Calculated properties

Crystal & Symmetry & Method & Result \\
\hline
Hf2Se3 & Cc & r²SCAN & cell volume V 903.6 Å³; number of atoms in the cell 40 \\
Sc3Zr7Mo2N12 & C2/m & r²SCAN & cell volume V 553.4 Å³; number of formula units Z 2 \\